DFT results

According to DFT-PBEsol, potassium trichlorocuprate(I) [I4/mmm, no. 139] has a formation enthalpy of -1.30 eV atom⁻¹.
According to DFT (r2SCAN), CuPd$_{2}$NiCo [I4mm, no. 107] has a formation enthalpy of -0.01 eV atom⁻¹.
At the r²SCAN+U level, Ba$_{6}$Mn$_{5}$V$_{2}$O$_{42}$P$_{11}$ [P1, no. 1] shows a formation enthalpy of -2.79 eV atom⁻¹.
At the DFT (r2SCAN) level, TaHoCa$_{2}$O$_{6}$ [P2$_{1}$/c, no. 14] shows a formation enthalpy of -3.49 eV atom⁻¹.
At the r²SCAN+rVV10 level, Mo$_{4}$Te$_{3}$ [Cccm, no. 66] shows a formation enthalpy of 0.01 eV atom⁻¹.
At the DFT (r2SCAN) level, BiHg$_{2}$Pt [Cmce, no. 64] shows a formation enthalpy of 0.02 eV atom⁻¹.
According to PET-OMat-S (machine-learned potential), InAgPt$_{2}$ [P4/mmm, no. 123] has a formation enthalpy of -0.31 eV atom⁻¹.
According to r²SCAN+rVV10, AgTlSe$_{2}$ [Pna2$_{1}$, no. 33] has a formation enthalpy of -0.21 eV atom⁻¹.
At the r²SCAN+rVV10 level, KSrCu2Cl6 [P-1] shows a formation enthalpy of -1.62 eV atom⁻¹.
At the DFT (r2SCAN) level, Rh3Bi2Te2 [P21/c] shows a formation enthalpy of -0.29 eV atom⁻¹.
At the PET-OMat-S (machine-learned potential) level, Au$_{2}$Ba [P6/mmm, no. 191] shows a formation enthalpy of -0.76 eV atom⁻¹.
According to DFT-PBEsol, Ag2Cu4Ni3Sn3 [P3m1] has a formation enthalpy of -0.03 eV atom⁻¹.
At the PET-OMAD-S (machine-learned potential) level, Ag$_{3}$CuZr$_{2}$Si$_{4}$ [C222, no. 21] shows a formation enthalpy of -0.32 eV atom⁻¹.
According to DFT (r2SCAN), Y$_{4}$O$_{4}$S$_{3}$ [Amm2, no. 38] has a formation enthalpy of -3.17 eV atom⁻¹.
At the PET-OMat-S (machine-learned potential) level, AlZrN$_{2}$ [I4$_{1}$/amd, no. 141] shows a formation enthalpy of -1.29 eV atom⁻¹.
At the r²SCAN+U+rVV10 level, V$_{5}$MnI$_{12}$ [C2/m, no. 12] shows a formation enthalpy of -0.79 eV atom⁻¹.